Formula & Symmetry & Functional & Remark & Result & lab value \\
\hline
triclinic LaAt4 & P-1 & r2SCAN+rVV10 & - & per-atom electron population of the occupied La(5d) states 1.8; occupied La 5d band centre relative to the VBM -2.05 eV; per-atom electron population of the occupied La(4f) states 0.2; occupied La 4f band centre relative to the VBM -0.91 eV; per-atom electron population of the occupied At(6p) states 5.2; occupied At 6p band centre relative to the VBM -1.61 eV & - \\
tetragonal Sr2Pt3Ga4Sn & P-4m2 & r2SCAN meta-GGA & - & wavelength of the dip in R(λ) 720 nm; R_min at the reflectivity dip 57 % & - \\
tetragonal BaPuTi2O6 & P4/mmm & r2SCAN+U & - & interband contribution to ε_2 at 0.5 eV 6.2; interband contribution to ε_2 at 0.75 eV 4.5; interband contribution to ε_2 at 1 eV 1.1; interband contribution to ε_2 at 1.25 eV 0.28; interband contribution to ε_2 at 1.5 eV 0.68; interband contribution to ε_2 at 2 eV 0.43 & - \\
orthorhombic SrAu2SiSe4 & C2221 & DD-RSH-CAM with spin-orbit coupling & - & calculated lowest direct band-to-band transition energy minus band gap in DD-RSH-CAM 0.36 eV & - \\
orthorhombic DyFe4Si2 & Pnnm & r2SCAN meta-GGA & - & dysprosium 5d density of states at the Fermi energy per eV per dysprosium atom 0.42; iron 3d density of states at the Fermi energy per eV per iron atom 0.42; silicon 3p density of states at the Fermi energy per eV per silicon atom 0.28 & - \\
non-crystalline Ga22Al14.2Sn3.1O60.6 & - & r2SCAN+rVV10 & a learned potential made the glass & density ρ 4.709 g/cm^3; Young's modulus of elasticity 138.009 GPa; ⟨CN_cation⟩ 4.740; avg. bond length 1.884 Å; ΔE_f -2.408 eV atom⁻¹ & - \\
Rb2Fe(SO4)2·6H2O & P21/c & r2SCAN+U & - & E above hull 0.0 meV/atom; density ρ 2.54 g/cm^3 & density 2.516 g/cm³ \\
monoclinic Rb2MgThTe4 & P2/m & HSE06 hybrid DFT & - & calculated band gap 1.83 eV & - \\
triclinic Li2PbPaBr8 & P-1 & r2SCAN+rVV10 & - & shortest Li–Br bond length 2.49 Å; shortest Pa–Br bond length 2.77 Å; shortest Pb–Br bond length 2.97 Å & - \\
CrPd5As & P4/mmm & r2SCAN meta-GGA & - & largest spin magnetic moment in an atom-centered sphere 3.54 μB & - \\
monoclinic V2OF7 & Pc & r2SCAN+U+rVV10 & - & electron density-of-states effective mass 12 m_0; electron effective density of states (Nc) at room temperature 1.1e+21 cm^-3; energy distance to the next-lowest conduction band with the same spin orientation 0.00 eV; energy separation to the opposite-spin conduction band minimum 0.19 eV; m_h* 29 m_0; valence band DOS mass 17 m_0 & - \\
triclinic Na2HfGe2O7 & P-1 & r2SCAN with spin–orbit coupling & - & magnitude of the valence-band spin splitting 0.00 meV; spin-splitting parameter α of the valence band 0.00 eV Å; conduction band spin-splitting energy 0.00 meV; conduction band spin splitting parameter α_c 0.00 eV Å & - \\